Simulation summary

MgAg₃Ga₃ (space group R3̄) by DFT-r2SCAN => 400–700 nm absorption cross section per volume of a sphere in water in the small-particle limit 10 μm²/μm³, 700–1350 nm absorption cross section per volume of a sphere in water in the small-particle limit 6.0 μm²/μm³
SrIr₃Cu₂ (space group P6/mmm) by DFT-r2SCAN => 400–700 nm absorption cross section per volume of a sphere in water in the small-particle limit 14 μm²/μm³, 700–1350 nm absorption cross section per volume of a sphere in water in the small-particle limit 2.9 μm²/μm³
Cu₃Zn (space group Imm2) by DFT-r2SCAN => 400–700 nm absorption cross section per volume of a sphere in water in the small-particle limit 22 μm²/μm³, 700–1350 nm absorption cross section per volume of a sphere in water in the small-particle limit 2.1 μm²/μm³
Pt3Cu4 (space group R3) by DFT-r2SCAN => 400–700 nm absorption cross section per volume of a sphere in water in the small-particle limit 16 μm²/μm³, 700–1350 nm absorption cross section per volume of a sphere in water in the small-particle limit 3.7 μm²/μm³
TaCr₃Ga₂C₂ (space group P3m1) by DFT-r2SCAN => 400–700 nm absorption cross section per volume of a sphere in water in the small-particle limit 12 μm²/μm³, 700–1350 nm absorption cross section per volume of a sphere in water in the small-particle limit 4.7 μm²/μm³
ordered MgGa₁.₅Al₁.₅ (space group Pmmm) by DFT-r2SCAN => 400–700 nm absorption cross section per volume of a sphere in water in the small-particle limit 3.9 μm²/μm³, 700–1350 nm absorption cross section per volume of a sphere in water in the small-particle limit 1.4 μm²/μm³
U2Ru3Be (space group R-3m) by DFT-r2SCAN => 400–700 nm absorption cross section per volume of a sphere in water in the small-particle limit 8.6 μm²/μm³, 700–1350 nm absorption cross section per volume of a sphere in water in the small-particle limit 2.7 μm²/μm³
BaMg8Zn4 (space group I4/mmm) by DFT-r2SCAN => 400–700 nm absorption cross section per volume of a sphere in water in the small-particle limit 10 μm²/μm³, 700–1350 nm absorption cross section per volume of a sphere in water in the small-particle limit 2.4 μm²/μm³